At the HSE level, Zn6SeSTe4 [I222, No. 23] shows a volume of the conventional unit cell (24 atoms) of 571.5 Å³ and a volume per atom of 23.81 Å³. At the r²SCAN level, BiCd2O2(PO4) [Cmc21, No. 36] shows a volume of the conventional unit cell (40 atoms) of 543.6 Å³. At the PET-OMAD-S (machine-learned potential) level, IrAl [Pnma, No. 62] shows a volume of the conventional unit cell (Z = 4) of 115.1 Å³. According to GGA-PBEsol, Rb2TeBr4I2 [I4/m, No. 87] has a volume of the conventional unit cell (18 atoms) of 666.9 Å³. According to r2SCAN+rVV10, TlTaO3 [P-31c, No. 163] has a volume of the conventional unit cell (20 atoms) of 336.6 Å³. According to r2SCAN+rVV10, Cs2Ca3Br8 [C2/m, No. 12] has a volume of the conventional unit cell of 1043 Å³ and a number of formula units Z of 2. At the PBE+D3(BJ) level, WMoS2Se2 [P-6m2] shows a volume of the conventional unit cell of 111.0 Å³, a number of formula units Z of 1 and a volume per atom of 18.51 Å³. According to PET-OMAD-S (machine-learned potential), GaSbBP3 [P3m1, No. 156] has a volume of the conventional unit cell of 115.3 Å³ and a number of atoms in the cell of 6. At the PET-MAD-S 1.6 (machine-learned potential) level, PtAu [R-3m] shows a volume of the conventional unit cell (hexagonal axes) of 97.92 Å³, a number of atoms in the cell of 6 and a volume per atom of 16.32 Å³. At the PBE0+SOC level, In3PAsSb [C2221, No. 20] shows a volume of the conventional unit cell (Z = 4) of 704.6 Å³. At the GGA-PBEsol level, Cu2O [Pn-3m] shows a volume of the conventional unit cell (6 atoms) of 75.79 Å³. According to r²SCAN, gadolinium zirconate (Gd2Zr2O7) [Ama2, No. 40] has a volume of the conventional unit cell of 585.2 Å³, a number of atoms in the cell of 44 and a volume per atom of 13.30 Å³. According to GGA-PBEsol, Sn2SiSe3S [Cm, No. 8] has a volume of the conventional unit cell of 390.0 Å³ and a number of atoms in the cell of 14. According to r²SCAN, Sc2Si3 [Fdd2, No. 43] has a volume of the conventional unit cell (40 atoms) of 660.4 Å³. At the WC level, Y2GaN3 [I4/mmm, No. 139] shows a volume of the conventional unit cell of 158.8 Å³ and a number of atoms in the cell of 12. At the GGA-PBEsol level, Ag2GaAlO4 [Pmma, No. 51] shows a volume of the conventional unit cell of 183.0 Å³ and a number of atoms in the cell of 16. According to Stillinger-Weber (force field), Cd3ZnTe4 [P-43m, No. 215] has a volume of the conventional unit cell of 260.1 Å³ and a number of formula units Z of 1. At the PET-OMat-S (machine-learned potential) level, VSiGe [P3212, No. 153] shows a volume of the conventional unit cell (Z = 3) of 123.9 Å³. According to SevenNet-0 (machine-learned potential), BaGa [I4/mmm, No. 139] has a volume of the conventional unit cell (16 atoms) of 528.3 Å³ and a volume per atom of 33.02 Å³. According to r²SCAN, Cu3Sn [I4/mmm, No. 139] has a volume of the conventional unit cell (Z = 2) of 112.0 Å³. At the r²SCAN level, Y2NbO5 [P212121] shows a volume of the conventional unit cell (32 atoms) of 430.4 Å³ and a volume per atom of 13.45 Å³. According to rigid-ion Morse (force field), aluminium oxide (Al2O3) [R3m, No. 160] has a volume of the conventional unit cell (hexagonal axes) of 131.8 Å³ and a number of formula units Z of 3. At the revTPSS level, ZrTaAlC [P-6m2, No. 187] shows a volume of the conventional unit cell of 123.8 Å³ and a number of atoms in the cell of 8. According to HISS, Zn3Hg3Se2S4 [Cm, No. 8] has a volume of the conventional unit cell of 562.1 Å³ and a number of atoms in the cell of 24.